Simulation summary

Task: estimate the r2SCAN+rVV10 result for K2 Pm1 S4 Y1 [P2/m].
Answer: nearest neighbours (Y–S) 2.77 Å, nearest neighbours (Pm–S) 2.82 Å and nearest neighbours (K–S) 3.16 Å

Task: estimate the r2SCAN+rVV10 result for As1 Cl6 Cs2 Na1 [Fm-3m].
Answer: nearest neighbours (As–Cl) 2.49 Å, nearest neighbours (Na–Cl) 2.72 Å and nearest neighbours (Cs–Cl) 3.69 Å